{"formula": "Bi2TeSCl2", "sg": "P3m1, #156", "xc": "r2SCAN+rVV10", "electron mass (in the ab plane) [m_e]": 0.39}
{"formula": "CaAgAu2", "sg": "Cmcm, #63", "xc": "DFT (r2SCAN)", "absorption of a small sphere in water (400 to 700 nm) [μm²/μm³]": 37, "absorption of a small sphere in water (700 to 1350 nm) [μm²/μm³]": 3.6}